Within r2SCAN+rVV10, Bi2SbTe3 (space group P-3m1) (remark: metallic, and in good metals electrons carry most of the heat) is found to have a B/G of 1.66, a speed of sound (longitudinal) of 2.82 km s⁻¹, a transverse elastic wave velocity v<sub>t</sub> of 1.63 km s⁻¹, a Debye sound velocity v<sub>D</sub> of 1.81 km s⁻¹, a Debye temperature (Θ<sub>D</sub>) of 166 K and a minimum lattice thermal conductivity of 0.32 W/(m·K).
Within r2SCAN meta-GGA, orthorhombic B<sub>3</sub>Ir<sub>4</sub>Mg (space group Pmmm, No. 47) (remark: metallic, and in good metals electrons carry most of the heat) is found to have a B/G of 2.16, a speed of sound (longitudinal) of 5.27 km s⁻¹, a transverse elastic wave velocity v<sub>t</sub> of 2.82 km s⁻¹, a Debye sound velocity v<sub>D</sub> of 3.15 km s⁻¹, a Debye temperature (Θ<sub>D</sub>) of 412 K and a minimum lattice thermal conductivity of 1.2 W/(m·K).
orthorhombic AuPd<sub>2</sub>Ti<sub>2</sub> (space group Cmcm, No. 63) was studied in r2SCAN meta-GGA (remark: metallic, and in good metals electrons carry most of the heat), where its B/G equals 2.93, its speed of sound (longitudinal) equals 4.80 km s⁻¹, its transverse elastic wave velocity v<sub>t</sub> equals 2.33 km s⁻¹, its Debye sound velocity v<sub>D</sub> equals 2.61 km s⁻¹, its Debye temperature (Θ<sub>D</sub>) equals 309 K and its minimum lattice thermal conductivity equals 0.83 W/(m·K).
tetragonal CrMo<sub>8</sub> (space group I4/mmm, No. 139) was studied in r2SCAN meta-GGA (remark: metallic, and in good metals electrons carry most of the heat), where its B/G equals 1.98, its speed of sound (longitudinal) equals 6.44 km s⁻¹, its transverse elastic wave velocity v<sub>t</sub> equals 3.53 km s⁻¹, its Debye sound velocity v<sub>D</sub> equals 3.94 km s⁻¹, its Debye temperature (Θ<sub>D</sub>) equals 473 K and its minimum lattice thermal conductivity equals 1.2 W/(m·K).
orthorhombic S<sub>2</sub>SeY<sub>3</sub> (space group Immm, No. 71) was studied in r2SCAN meta-GGA (remark: metallic, and in good metals electrons carry most of the heat), where its B/G equals 2.09, its speed of sound (longitudinal) equals 5.46 km s⁻¹, its transverse elastic wave velocity v<sub>t</sub> equals 2.95 km s⁻¹, its Debye sound velocity v<sub>D</sub> equals 3.30 km s⁻¹, its Debye temperature (Θ<sub>D</sub>) equals 350 K and its minimum lattice thermal conductivity equals 0.81 W/(m·K).
Within r2SCAN meta-GGA, Y2Ni2Au (space group Cmmm) (remark: metallic, and in good metals electrons carry most of the heat) is found to have a B/G of 3.18, a speed of sound (longitudinal) of 4.07 km s⁻¹, a transverse elastic wave velocity v<sub>t</sub> of 1.92 km s⁻¹, a Debye sound velocity v<sub>D</sub> of 2.16 km s⁻¹, a Debye temperature (Θ<sub>D</sub>) of 240 K and a minimum lattice thermal conductivity of 0.62 W/(m·K).
tetragonal Au<sub>2</sub>Ca<sub>5</sub>Ga (space group I4/mcm, No. 140) was studied in r2SCAN meta-GGA (remark: metallic, and in good metals electrons carry most of the heat), where its B/G equals 2.22, its speed of sound (longitudinal) equals 3.55 km s⁻¹, its transverse elastic wave velocity v<sub>t</sub> equals 1.89 km s⁻¹, its Debye sound velocity v<sub>D</sub> equals 2.11 km s⁻¹, its Debye temperature (Θ<sub>D</sub>) equals 206 K and its minimum lattice thermal conductivity equals 0.44 W/(m·K).
BiAs3Se6 (space group P21/m) was studied in r2SCAN+rVV10, where its B/G equals 2.41, its speed of sound (longitudinal) equals 2.79 km s⁻¹, its transverse elastic wave velocity v<sub>t</sub> equals 1.44 km s⁻¹, its Debye sound velocity v<sub>D</sub> equals 1.61 km s⁻¹, its Debye temperature (Θ<sub>D</sub>) equals 163 K and its minimum lattice thermal conductivity equals 0.36 W/(m·K).
BaLu2CuO5 (space group Pnma) was studied in r2SCAN meta-GGA, where its B/G equals 1.85, its speed of sound (longitudinal) equals 5.23 km s⁻¹, its transverse elastic wave velocity v<sub>t</sub> equals 2.93 km s⁻¹, its Debye sound velocity v<sub>D</sub> equals 3.26 km s⁻¹, its Debye temperature (Θ<sub>D</sub>) equals 411 K and its minimum lattice thermal conductivity equals 1.1 W/(m·K).
FrLiS (space group P4/nmm) was studied in r2SCAN+rVV10, where its B/G equals 1.56, its speed of sound (longitudinal) equals 2.89 km s⁻¹, its transverse elastic wave velocity v<sub>t</sub> equals 1.70 km s⁻¹, its Debye sound velocity v<sub>D</sub> equals 1.88 km s⁻¹, its Debye temperature (Θ<sub>D</sub>) equals 187 K and its minimum lattice thermal conductivity equals 0.39 W/(m·K).
monoclinic F<sub>4</sub>FeMn (space group P2<sub>1</sub>/c, No. 14) was studied in r2SCAN+U, where its B/G equals 3.23, its speed of sound (longitudinal) equals 5.91 km s⁻¹, its transverse elastic wave velocity v<sub>t</sub> equals 2.77 km s⁻¹, its Debye sound velocity v<sub>D</sub> equals 3.12 km s⁻¹, its Debye temperature (Θ<sub>D</sub>) equals 397 K and its minimum lattice thermal conductivity equals 1.2 W/(m·K).
Within r2SCAN meta-GGA, YScPdGa (space group Amm2) (remark: metallic, and in good metals electrons carry most of the heat) is found to have a B/G of 3.35, a speed of sound (longitudinal) of 4.34 km s⁻¹, a transverse elastic wave velocity v<sub>t</sub> of 2.00 km s⁻¹, a Debye sound velocity v<sub>D</sub> of 2.26 km s⁻¹, a Debye temperature (Θ<sub>D</sub>) of 243 K and a minimum lattice thermal conductivity of 0.61 W/(m·K).
Within r2SCAN meta-GGA, tetragonal GaIr<sub>4</sub>Si<sub>3</sub>Sr<sub>2</sub> (space group P-4m2, No. 115) (remark: metallic, and in good metals electrons carry most of the heat) is found to have a B/G of 2.40, a speed of sound (longitudinal) of 4.75 km s⁻¹, a transverse elastic wave velocity v<sub>t</sub> of 2.46 km s⁻¹, a Debye sound velocity v<sub>D</sub> of 2.75 km s⁻¹, a Debye temperature (Θ<sub>D</sub>) of 314 K and a minimum lattice thermal conductivity of 0.79 W/(m·K).
Within r2SCAN meta-GGA, Sc4Zn (space group I4/mmm) (remark: metallic, and in good metals electrons carry most of the heat) is found to have a B/G of 1.69, a speed of sound (longitudinal) of 5.60 km s⁻¹, a transverse elastic wave velocity v<sub>t</sub> of 3.22 km s⁻¹, a Debye sound velocity v<sub>D</sub> of 3.58 km s⁻¹, a Debye temperature (Θ<sub>D</sub>) of 376 K and a minimum lattice thermal conductivity of 0.84 W/(m·K).
BaSr3Al8 (space group R3m) was studied in r2SCAN meta-GGA (remark: metallic, and in good metals electrons carry most of the heat), where its B/G equals 1.32, its speed of sound (longitudinal) equals 5.29 km s⁻¹, its transverse elastic wave velocity v<sub>t</sub> equals 3.24 km s⁻¹, its Debye sound velocity v<sub>D</sub> equals 3.58 km s⁻¹, its Debye temperature (Θ<sub>D</sub>) equals 369 K and its minimum lattice thermal conductivity equals 0.79 W/(m·K).
trigonal MgSc<sub>3</sub>Zn<sub>8</sub> (space group P3m1, No. 156) was studied in r2SCAN meta-GGA (remark: metallic, and in good metals electrons carry most of the heat), where its B/G equals 1.53, its speed of sound (longitudinal) equals 5.34 km s⁻¹, its transverse elastic wave velocity v<sub>t</sub> equals 3.15 km s⁻¹, its Debye sound velocity v<sub>D</sub> equals 3.49 km s⁻¹, its Debye temperature (Θ<sub>D</sub>) equals 409 K and its minimum lattice thermal conductivity equals 1.0 W/(m·K).